DFT results

Crystal, Symmetry, Functional, Remark, Result, experiment
BaPt2P3, P21/c, DFT-r2SCAN, -, average on-site IFC (Ba) 52 N/m; average on-site IFC (Pt) 216 N/m; average on-site IFC (P) 229 N/m, -
Ag2FeSn3Se8, R-3m, DFT-r2SCAN, -, electric field gradient Vzz at Ag 4.52 ×10²¹ V/m²; ηQ(Ag) 0.04; electric field gradient Vzz at Sn 4.43 ×10²¹ V/m²; ηQ(Sn) 0.44, -
CsK2InBr6, R3, r2SCAN+rVV10, -, effective mass of conduction electrons within the a–b plane 0.95 mₑ; electron m* (∥ c) 0.88 mₑ, -
P63/mmc Nd (0001)/P-3m1 SrMg2Bi2 (0001) interface, -, r2SCAN+rVV10, this method failed a lab check: work of separation, work per unit area to separate the interface into two free surfaces 1.41 J m-2, -
BaLa3As3S, P4/nmm, DFT-r2SCAN, -, "calculated smallest direct band-gap energy Eg,dir 0.20 eV", -
Ca4Rh2Ag, I4/mmm, DFT-r2SCAN, -, ε1 at 633 nm -6.1; imaginary permittivity ε″ at 633 nm 11, -
MnAg3Au4, I4/mmm, r2SCAN+SOC, -, orbital magnetic moment of gold with spins along c 0.010 μB; Au orbital magnetic moment (spin quantization axis along a) 0.011 μB, -
NiO, Fm-3m, BLYP, -, total (electronic + ionic) dielectric constant 29.2, static permittivity 11.9 (cubic)
C12H8CdN8S2, P-1, r2SCAN+rVV10, -, 44 component of the elastic stiffness tensor in Voigt notation 15.4 GPa; 55 component of the elastic stiffness tensor in Voigt notation 13.8 GPa; 66 component of the elastic stiffness tensor in Voigt notation 19.0 GPa; 14 component of the elastic stiffness tensor in Voigt notation -9.2 GPa; 15 component of the elastic stiffness tensor in Voigt notation -10.6 GPa; 16 component of the elastic stiffness tensor in Voigt notation 11.9 GPa, -
Fe2NbAl, P4/mmm, DFT-r2SCAN, -, ε1 at 633 nm 3.1; imaginary permittivity ε″ at 633 nm 28, -
LiBa2Ag3Sb4, P-4m2, r2SCAN+rVV10, -, absorption cross section per unit volume of a small sphere in water from 400 to 700 nm 13 μm²/μm³; absorption cross section per unit volume of a small sphere in water from 700 to 1350 nm 12 μm²/μm³, -
MnFeRhSi, F-43m, DFT-r2SCAN, -, d(log moment)/d(log volume) 1.59; hydrostatic bulk modulus 179 GPa, -